| Formula | Symmetry | Method | Remark | Bulk-to-shear modulus ratio | Longitudinal acoustic velocity [km s⁻¹] | Shear sound velocity [km s⁻¹] | Debye velocity [km s⁻¹] | Debye temperature [K] | Lower limit of lattice thermal conductivity [W/(m·K)] |
|---|---|---|---|---|---|---|---|---|---|
| BaInBi | P3m1 | r²SCAN+rVV10 | - | 2.05 | 2.78 | 1.51 | 1.69 | 150 | 0.29 |
| CsReF8 | P4/nmm | r2SCAN meta-GGA | - | 2.79 | 2.19 | 1.08 | 1.21 | 144 | 0.38 |
| Cu₄Au₂Al | Cmmm | r2SCAN meta-GGA | metallic, and in good metals electrons carry most of the heat | 3.34 | 4.12 | 1.91 | 2.15 | 264 | 0.75 |
| Fe₃Co₃Ga₂ | Pmmm | r2SCAN meta-GGA | metallic, and in good metals electrons carry most of the heat | 2.07 | 5.79 | 3.14 | 3.50 | 459 | 1.3 |
| V₃NiRu₄ | I4/mmm | r2SCAN meta-GGA | metallic, and in good metals electrons carry most of the heat | 2.33 | 6.51 | 3.40 | 3.80 | 481 | 1.3 |
| Ca₂Mn(PO₄)₂·2H₂O | P1̄ | r²SCAN+U | - | 2.01 | 6.72 | 3.67 | 4.10 | 563 | 1.7 |
| BaAuScSe₃ | P2₁/m | r²SCAN+rVV10 | - | 2.15 | 3.54 | 1.90 | 2.12 | 215 | 0.47 |
| NiCu2Zn3 | P-3m1 | r2SCAN meta-GGA | metallic, and in good metals electrons carry most of the heat | 3.85 | 4.75 | 2.09 | 2.36 | 305 | 0.94 |
| BaPdCuAl | R3m | r2SCAN meta-GGA | metallic, and in good metals electrons carry most of the heat | 2.73 | 3.80 | 1.88 | 2.11 | 219 | 0.51 |
| AgGa₄Al₃ | C2/m | r2SCAN meta-GGA | metallic, and in good metals electrons carry most of the heat | 3.71 | 3.69 | 1.64 | 1.85 | 214 | 0.58 |
| ZnGaAsS | R3m | r2SCAN meta-GGA | - | 1.76 | 5.24 | 2.98 | 3.31 | 356 | 0.81 |
| SiH₃I | P2₁/c | r²SCAN+rVV10 | - | 2.00 | 2.18 | 1.19 | 1.33 | 149 | 0.36 |
| Ti2NbZnC | P4/mmm | r2SCAN meta-GGA | metallic, and in good metals electrons carry most of the heat | 1.94 | 6.93 | 3.83 | 4.27 | 519 | 1.4 |
| Sb₂O₂(Se₂O₅)(SeO₃)₂ | Pc | r2SCAN meta-GGA | - | 1.72 | 4.19 | 2.39 | 2.66 | 328 | 0.86 |
| RbCrUO₆(NO₃) | P2₁/c | r2SCAN meta-GGA | - | 2.45 | 2.85 | 1.46 | 1.64 | 189 | 0.48 |
| vanadium oxydifluoride (VOF₂) | C2 | r²SCAN+U | - | 0.72 | 5.03 | 3.51 | 3.81 | 490 | 1.2 |
| Ti2VO5(OH) | P21/c | r²SCAN+U | - | 2.10 | 8.18 | 4.41 | 4.92 | 686 | 2.1 |
| Sr₂PbGe₂ | Cmmm | r2SCAN meta-GGA | metallic, and in good metals electrons carry most of the heat | 1.68 | 3.51 | 2.02 | 2.25 | 218 | 0.44 |
| PdCu₆Au | P6̄m2 | r2SCAN meta-GGA | metallic, and in good metals electrons carry most of the heat | 3.33 | 4.54 | 2.10 | 2.37 | 302 | 0.89 |
| Ca₂Ni₂Ge | Fdd2 | r2SCAN meta-GGA | metallic, and in good metals electrons carry most of the heat | 2.28 | 4.78 | 2.51 | 2.81 | 313 | 0.76 |
| Y₃InSe₆ | Cmc2₁ | r²SCAN+rVV10 | - | 2.11 | 4.22 | 2.27 | 2.54 | 253 | 0.55 |
| Y₂Ni₁₂P₇ | P6̄ | r2SCAN meta-GGA | metallic, and in good metals electrons carry most of the heat | 2.34 | 6.39 | 3.33 | 3.73 | 482 | 1.4 |
| Ca₂CoWO₆ | R3 | r²SCAN+U | - | 2.26 | 6.02 | 3.17 | 3.55 | 464 | 1.3 |
| Y₂Ni₄As₃P | P4̄m2 | r2SCAN meta-GGA | metallic, and in good metals electrons carry most of the heat | 2.58 | 5.39 | 2.73 | 3.06 | 365 | 0.97 |
| MgIn₂ | Immm | r2SCAN meta-GGA | metallic, and in good metals electrons carry most of the heat | 3.73 | 3.28 | 1.46 | 1.64 | 170 | 0.41 |
| CaV₄O₄(PO₄)₄ | P1̄ | r²SCAN+U | - | 1.58 | 7.86 | 4.60 | 5.10 | 670 | 1.8 |
| Sr₂PdPtN | P4/mmm | r2SCAN meta-GGA | metallic, and in good metals electrons carry most of the heat | 2.04 | 4.09 | 2.23 | 2.49 | 265 | 0.61 |
| Hf₂Co₂Ni₅ | C2/m | r2SCAN meta-GGA | metallic, and in good metals electrons carry most of the heat | 2.46 | 5.19 | 2.67 | 2.99 | 383 | 1.1 |
| YSc3 | Imm2 | r2SCAN meta-GGA | metallic, and in good metals electrons carry most of the heat | 1.56 | 5.26 | 3.09 | 3.43 | 340 | 0.71 |
| Pd₆SnBi₂ | I4mm | r2SCAN meta-GGA | metallic, and in good metals electrons carry most of the heat | 3.45 | 3.57 | 1.63 | 1.84 | 204 | 0.53 |
| C₁₄H₁₄N₂O | P1̄ | r²SCAN+rVV10 | - | 2.14 | 3.83 | 2.06 | 2.30 | 331 | 1.0 |
| ErCu(TeO₃)₂Br | P2₁/c | r2SCAN meta-GGA | - | 1.74 | 3.99 | 2.28 | 2.53 | 294 | 0.73 |